First-principles data

DFT (r2SCAN) run on tetragonal NdAgAs2 (space group P4/nmm, #129) finished: Fermi-level DOS projected onto Nd 5d orbitals (per eV per Nd atom) = 0.14, Fermi-level DOS projected onto Ag 4d orbitals (per eV per Ag atom) = 0.049, Fermi-level DOS projected onto As 4s orbitals (per eV per As atom) = 0.022, Fermi-level DOS projected onto As 4p orbitals (per eV per As atom) = 0.29
DFT (r2SCAN) run on Sc2Mo4Ni3C3 (space group C2/c) finished: Fermi-level DOS projected onto Sc 3d orbitals (per eV per Sc atom) = 0.51, Fermi-level DOS projected onto Mo 4d orbitals (per eV per Mo atom) = 0.88, Fermi-level DOS projected onto Ni 3d orbitals (per eV per Ni atom) = 0.76, Fermi-level DOS projected onto C 2p orbitals (per eV per C atom) = 0.12
DFT (r2SCAN) run on K2MgZn3F12 (space group R-3m) finished: Fermi-level DOS projected onto Zn 3d orbitals (per eV per Zn atom) = 0.48, Fermi-level DOS projected onto F 2p orbitals (per eV per F atom) = 0.27
DFT (r2SCAN) run on orthorhombic ScMn3C2 (space group Amm2, #38) finished: Fermi-level DOS projected onto Sc 3d orbitals (per eV per Sc atom) = 0.56, Fermi-level DOS projected onto Mn 3d orbitals (per eV per Mn atom) = 0.68, Fermi-level DOS projected onto C 2p orbitals (per eV per C atom) = 0.16
DFT (r2SCAN) run on tetragonal Sc8SnS4 (space group I4/m, #87) finished: Fermi-level DOS projected onto Sc 3d orbitals (per eV per Sc atom) = 0.56, Fermi-level DOS projected onto Sn 5s orbitals (per eV per Sn atom) = 0.018, Fermi-level DOS projected onto Sn 5p orbitals (per eV per Sn atom) = 0.18, Fermi-level DOS projected onto S 3p orbitals (per eV per S atom) = 0.037
DFT (r2SCAN) run on orthorhombic La2YPdPt2Sn3 (space group Amm2, #38) finished: Fermi-level DOS projected onto La 5d orbitals (per eV per La atom) = 0.39, Fermi-level DOS projected onto La 4f orbitals (per eV per La atom) = 0.045, Fermi-level DOS projected onto Y 4d orbitals (per eV per Y atom) = 0.37, Fermi-level DOS projected onto Pd 4d orbitals (per eV per Pd atom) = 0.17, Fermi-level DOS projected onto Pt 5d orbitals (per eV per Pt atom) = 0.13, Fermi-level DOS projected onto Sn 5s orbitals (per eV per Sn atom) = 0.049
DFT (r2SCAN) run on Nb2Fe5AlB2 (space group P4/mbm) finished: Fermi-level DOS projected onto Nb 4d orbitals (per eV per Nb atom) = 0.23, Fermi-level DOS projected onto Fe 3d orbitals (per eV per Fe atom) = 0.42, Fermi-level DOS projected onto Al 3p orbitals (per eV per Al atom) = 0.053, Fermi-level DOS projected onto B 2p orbitals (per eV per B atom) = 0.052
DFT (r2SCAN) run on tetragonal La9In4C (space group I4/m, #87) finished: Fermi-level DOS projected onto La 5d orbitals (per eV per La atom) = 0.69, Fermi-level DOS projected onto La 4f orbitals (per eV per La atom) = 0.056, Fermi-level DOS projected onto In 5s orbitals (per eV per In atom) = 0.017, Fermi-level DOS projected onto In 5p orbitals (per eV per In atom) = 0.24, Fermi-level DOS projected onto C 2p orbitals (per eV per C atom) = 0.052
DFT (r2SCAN) run on Mg5Pt2Ag (space group Pbam) finished: Fermi-level DOS projected onto Pt 5d orbitals (per eV per Pt atom) = 0.16, Fermi-level DOS projected onto Ag 4d orbitals (per eV per Ag atom) = 0.031
DFT (r2SCAN) run on tetragonal YRu2Ge2B (space group P4/mmm, #123) finished: Fermi-level DOS projected onto Y 4d orbitals (per eV per Y atom) = 0.61, Fermi-level DOS projected onto Ru 4d orbitals (per eV per Ru atom) = 0.47, Fermi-level DOS projected onto Ge 4s orbitals (per eV per Ge atom) = 0.042, Fermi-level DOS projected onto Ge 4p orbitals (per eV per Ge atom) = 0.21, Fermi-level DOS projected onto B 2p orbitals (per eV per B atom) = 0.28
r²SCAN+rVV10 run on monoclinic InTi5Te8 (space group C2/m, #12) finished: Fermi-level DOS projected onto In 5s orbitals (per eV per In atom) = 0.015, Fermi-level DOS projected onto In 5p orbitals (per eV per In atom) = 0.13, Fermi-level DOS projected onto Ti 3d orbitals (per eV per Ti atom) = 0.87, Fermi-level DOS projected onto Te 5s orbitals (per eV per Te atom) = 0.005, Fermi-level DOS projected onto Te 5p orbitals (per eV per Te atom) = 0.062
DFT (r2SCAN) run on monoclinic Pd3Se2 (space group C2/c, #15) finished: Fermi-level DOS projected onto Pd 4d orbitals (per eV per Pd atom) = 0.60, Fermi-level DOS projected onto Se 4p orbitals (per eV per Se atom) = 0.70
DFT (r2SCAN) run on cubic VMnFeGe (space group F-43m, #216) finished: Fermi-level DOS projected onto V 3d orbitals (per eV per V atom) = 0.12, Fermi-level DOS projected onto Mn 3d orbitals (per eV per Mn atom) = 0.068, Fermi-level DOS projected onto Fe 3d orbitals (per eV per Fe atom) = 0.069, Fermi-level DOS projected onto Ge 4s orbitals (per eV per Ge atom) = 0.00, Fermi-level DOS projected onto Ge 4p orbitals (per eV per Ge atom) = 0.003
DFT (r2SCAN) run on rhombohedral Zr6ON (space group R32, #155) finished: Fermi-level DOS projected onto Zr 4d orbitals (per eV per Zr atom) = 0.86, Fermi-level DOS projected onto O 2p orbitals (per eV per O atom) = 0.042, Fermi-level DOS projected onto N 2p orbitals (per eV per N atom) = 0.084
DFT (r2SCAN) run on cubic Mn3AuN (space group Pm-3m, #221) finished: Fermi-level DOS projected onto Mn 3d orbitals (per eV per Mn atom) = 0.31, Fermi-level DOS projected onto Au 5d orbitals (per eV per Au atom) = 0.062, Fermi-level DOS projected onto N 2p orbitals (per eV per N atom) = 0.10
DFT (r2SCAN) run on monoclinic La2PdGe2 (space group C2/m, #12) finished: Fermi-level DOS projected onto La 5d orbitals (per eV per La atom) = 0.61, Fermi-level DOS projected onto La 4f orbitals (per eV per La atom) = 0.050, Fermi-level DOS projected onto Pd 4d orbitals (per eV per Pd atom) = 0.13, Fermi-level DOS projected onto Ge 4s orbitals (per eV per Ge atom) = 0.012, Fermi-level DOS projected onto Ge 4p orbitals (per eV per Ge atom) = 0.17
DFT (r2SCAN) run on Cu4Ag3Au2 (space group C2/m) finished: Fermi-level DOS projected onto Cu 3d orbitals (per eV per Cu atom) = 0.097, Fermi-level DOS projected onto Ag 4d orbitals (per eV per Ag atom) = 0.046, Fermi-level DOS projected onto Au 5d orbitals (per eV per Au atom) = 0.067
DFT (r2SCAN) run on orthorhombic GdCo3P2 (space group Pmmn, #59) finished: Fermi-level DOS projected onto Gd 5d orbitals (per eV per Gd atom) = 0.51, Fermi-level DOS projected onto Gd 4f orbitals (per eV per Gd atom) = 0.031, Fermi-level DOS projected onto Co 3d orbitals (per eV per Co atom) = 0.60, Fermi-level DOS projected onto P 3p orbitals (per eV per P atom) = 0.20
DFT (r2SCAN) run on trigonal Ni2Ir (space group P-3m1, #164) finished: Fermi-level DOS projected onto Ni 3d orbitals (per eV per Ni atom) = 1.08, Fermi-level DOS projected onto Ir 5d orbitals (per eV per Ir atom) = 0.87
DFT (r2SCAN) run on hexagonal Co3Al9Si (space group P6_3/mmc, #194) finished: Fermi-level DOS projected onto Co 3d orbitals (per eV per Co atom) = 0.33, Fermi-level DOS projected onto Al 3p orbitals (per eV per Al atom) = 0.14, Fermi-level DOS projected onto Si 3p orbitals (per eV per Si atom) = 0.13
DFT (r2SCAN) run on Pd4Pt3Ag2 (space group C2/m) finished: Fermi-level DOS projected onto Pd 4d orbitals (per eV per Pd atom) = 1.48, Fermi-level DOS projected onto Pt 5d orbitals (per eV per Pt atom) = 1.61, Fermi-level DOS projected onto Ag 4d orbitals (per eV per Ag atom) = 0.12
DFT (r2SCAN) run on orthorhombic Fe2Ni5Rh (space group Pbam, #55) finished: Fermi-level DOS projected onto Fe 3d orbitals (per eV per Fe atom) = 0.19, Fermi-level DOS projected onto Ni 3d orbitals (per eV per Ni atom) = 0.41, Fermi-level DOS projected onto Rh 4d orbitals (per eV per Rh atom) = 0.35
DFT (r2SCAN) run on orthorhombic YHfAu6 (space group Pmm2, #25) finished: Fermi-level DOS projected onto Y 4d orbitals (per eV per Y atom) = 0.42, Fermi-level DOS projected onto Hf 5d orbitals (per eV per Hf atom) = 0.90, Fermi-level DOS projected onto Au 5d orbitals (per eV per Au atom) = 0.057
DFT (r2SCAN) run on tetragonal Mg2In9Sn (space group P4/mmm, #123) finished: Fermi-level DOS projected onto In 5s orbitals (per eV per In atom) = 0.12, Fermi-level DOS projected onto In 5p orbitals (per eV per In atom) = 0.28, Fermi-level DOS projected onto Sn 5s orbitals (per eV per Sn atom) = 0.080, Fermi-level DOS projected onto Sn 5p orbitals (per eV per Sn atom) = 0.35
DFT (r2SCAN) run on Pd8AgSb2 (space group Immm) finished: Fermi-level DOS projected onto Pd 4d orbitals (per eV per Pd atom) = 0.23, Fermi-level DOS projected onto Ag 4d orbitals (per eV per Ag atom) = 0.070, Fermi-level DOS projected onto Sb 5s orbitals (per eV per Sb atom) = 0.073, Fermi-level DOS projected onto Sb 5p orbitals (per eV per Sb atom) = 0.36
DFT (r2SCAN) run on monoclinic Ba8Au2Ga (space group Cm, #8) finished: Fermi-level DOS projected onto Ba 5d orbitals (per eV per Ba atom) = 0.90, Fermi-level DOS projected onto Au 5d orbitals (per eV per Au atom) = 0.036, Fermi-level DOS projected onto Ga 4s orbitals (per eV per Ga atom) = 0.019, Fermi-level DOS projected onto Ga 4p orbitals (per eV per Ga atom) = 0.91
r²SCAN+rVV10 run on Ca2EuAsCl3 (space group P4/mmm) finished: Fermi-level DOS projected onto Ca 3d orbitals (per eV per Ca atom) = 0.002, Fermi-level DOS projected onto Eu 5d orbitals (per eV per Eu atom) = 0.004, Fermi-level DOS projected onto Eu 4f orbitals (per eV per Eu atom) = 0.12, Fermi-level DOS projected onto As 4s orbitals (per eV per As atom) = 0.00, Fermi-level DOS projected onto As 4p orbitals (per eV per As atom) = 0.004, Fermi-level DOS projected onto Cl 3p orbitals (per eV per Cl atom) = 0.00
r²SCAN+rVV10 run on monoclinic Ni2VTeSe2 (space group P2_1/m, #11) finished: Fermi-level DOS projected onto Ni 3d orbitals (per eV per Ni atom) = 0.59, Fermi-level DOS projected onto V 3d orbitals (per eV per V atom) = 0.52, Fermi-level DOS projected onto Te 5s orbitals (per eV per Te atom) = 0.008, Fermi-level DOS projected onto Te 5p orbitals (per eV per Te atom) = 0.41, Fermi-level DOS projected onto Se 4p orbitals (per eV per Se atom) = 0.23
DFT (r2SCAN) run on orthorhombic AgZnAl (space group Imm2, #44) finished: Fermi-level DOS projected onto Ag 4d orbitals (per eV per Ag atom) = 0.042, Fermi-level DOS projected onto Zn 3d orbitals (per eV per Zn atom) = 0.007, Fermi-level DOS projected onto Al 3p orbitals (per eV per Al atom) = 0.26
r²SCAN+rVV10 run on orthorhombic BiGe4Te5 (space group Immm, #71) finished: Fermi-level DOS projected onto Bi 6s orbitals (per eV per Bi atom) = 0.005, Fermi-level DOS projected onto Bi 6p orbitals (per eV per Bi atom) = 1.21, Fermi-level DOS projected onto Ge 4s orbitals (per eV per Ge atom) = 0.013, Fermi-level DOS projected onto Ge 4p orbitals (per eV per Ge atom) = 0.43, Fermi-level DOS projected onto Te 5s orbitals (per eV per Te atom) = 0.040, Fermi-level DOS projected onto Te 5p orbitals (per eV per Te atom) = 0.075
DFT (r2SCAN) run on tetragonal La2Pd3Ge4Si (space group P-4m2, #115) finished: Fermi-level DOS projected onto La 5d orbitals (per eV per La atom) = 0.46, Fermi-level DOS projected onto La 4f orbitals (per eV per La atom) = 0.092, Fermi-level DOS projected onto Pd 4d orbitals (per eV per Pd atom) = 0.22, Fermi-level DOS projected onto Ge 4s orbitals (per eV per Ge atom) = 0.053, Fermi-level DOS projected onto Ge 4p orbitals (per eV per Ge atom) = 0.34, Fermi-level DOS projected onto Si 3p orbitals (per eV per Si atom) = 0.16
DFT (r2SCAN) run on Sr2Pt6BP (space group R-3m) finished: Fermi-level DOS projected onto Sr 4d orbitals (per eV per Sr atom) = 0.15, Fermi-level DOS projected onto Pt 5d orbitals (per eV per Pt atom) = 0.30, Fermi-level DOS projected onto B 2p orbitals (per eV per B atom) = 0.15, Fermi-level DOS projected onto P 3p orbitals (per eV per P atom) = 0.37